Calculated properties

| Formula | Symmetry | System | Functional | Remark | Result |
|---|---|---|---|---|---|
| RhTi3 | No. 223 | - | r2SCAN | - | heat of formation -0.4 eV atom⁻¹ |
| Ag3K3Sb2 | No. 166 | - | LDA | - | cell volume per atom 28 A^3/atom |
| ZnTiN2 | P3m1 | - | r2SCAN | - | Zn–N nearest-neighbor distance 1.93 Å; Ti–N nearest-neighbor distance 2.00 Å |
| YAuPd4 | F-43m | - | PBEsol | - | GH 64.60 GPa; modulus of elasticity (Hill average) 170.7 GPa; elastic stiffness constant C11 231.1 GPa; elastic stiffness constant C12 123.3 GPa; elastic stiffness constant C44 72.90 GPa; polycrystalline Poisson's ratio ν (Hill average) 0.321 |
| strontianite (SrCO3) | Pnma | (101) surface | r2SCAN | - | valence band maximum below the vacuum level 5.5 eV |
| K2Mo3O12Th | No. 15 | - | r2SCAN | - | Mo–O nearest-neighbor distance 1.72 Å; Th–O nearest-neighbor distance 2.35 Å; K–O nearest-neighbor distance 2.60 Å |
| Cu2O6W | No. 1 | - | r2SCAN | - | magnetic moment per atom 0.0 μB/atom |
| CdO6Sr5 | No. 12 | - | r2SCAN+D3(BJ)-ATM | - | CBM effective mass 0.38 m_0 |
| BaCaCoF6 | No. 163 | - | HSE06 | - | calculated minimum direct band gap 5.23 eV |
| BaF8K2Y | No. 119 | - | r2SCAN | - | saturation magnetisation μ_0M_s 0.055 T; spin polarization at the Fermi level -100 % |
| RuMo7(P2O7)8 | P-1 | - | r2SCAN+U | - | compression modulus 63 GPa |
| amorphous Ta–Hf–N (60 at.% Ta, 35 at.% Hf and 5 at.% N) | - | - | r2SCAN | a learned potential made the glass | density ρ 14.837 g cm⁻³; average CN 12.241; mean bond length ⟨d⟩ 3.015 Å; formation energy relative to the pure elements 0.034 eV atom⁻¹ |
| C6H3Br3O2 | P212121 | - | r2SCAN+rVV10 | - | number of 4p electrons per bromine atom in filled states 5.0; normalized first moment of the occupied Br 4p projected density of states about the VBM -2.89 eV |
| X1-lutetium oxyorthosilicate | - | P substitutional on Si, optimal growth conditions for forming the defect | r2SCAN with HSE06 band edges | - | E_f(q = +1, EF = E_VBM) -3.40 eV; E_f(q = -1, EF = E_VBM) 6.54 eV |
| P42/mnm MgF2 (100)/R3c LiNbO3 (11-20) stack | - | - | r2SCAN+rVV10 | - | W_sep 1.77 J m⁻²; shortest distance across the interface 1.82 Å; interfacial dipole energy 0.62 eV |
| CSi6 | No. 160 | Al substitutional on C (site 1 of 2), substitution level 1/8 | AM05 | - | density of states within about 0.4 eV of the Fermi energy 0.137 states/eV per atom |
| Li2CoSiO4 | Pmn21 | start: r²SCAN | spin-polarised G₀W₀@r2SCAN (with r2SCAN+U's spin-orbit coupling added) | - | G0W0 quasiparticle band gap including spin-orbit coupling (r2SCAN starting point) 5.08 eV; CBM spin splitting (G0W0+SOC, r²SCAN starting point) 0.00 eV; r2SCAN+G0W0+SOC separation between the conduction band edge and the lowest unoccupied d state 0.02 eV |
| O3SrZn2 | No. 71 | N substitutional on O, crystallographic position 4j, x/a = 0.5, y/b = 0, z/c = 0.2 | r2SCAN with HSE06 band edges | - | PL FWHM (300 K, electron capture, initial charge 0) 0.55 eV |
| IrPd2Ti3 | No. 123 | - | r2SCAN | - | highest spin moment in any atom-centred sphere 0.69 μ_B |
| AlB3Fe10 | No. 225 | - | r2SCAN | - | log-log slope of magnetic moment versus volume 0.77; B 182 GPa |
| BeCl4GaNa | No. 11 | - | r2SCAN shifted to the HSE06 gap | - | refractive index at 589 nm in a direction 5° from the a axis 1.81; refractive index along the b axis at 589 nm 1.83; index of refraction at 589 nm almost perpendicular to the ab-plane 1.85 |
| Fm-3m Ni (111)/P63/mmc WS2 (0001) stack | - | - | r2SCAN+rVV10 | this method failed a lab check: work of separation | W_sep 1.11 J m⁻² |
| IrN2Sr2(001) slab | No. 139 | 12.4 Å thin film | HSEsol | - | density of states within about 0.2 eV of the Fermi energy 0.560 states/eV per atom |
| Ti2Pt2AlSb | I-42d | - | r2SCAN | - | ordinary refractive index 4.269; refractive index for light polarized along the c axis 4.280 |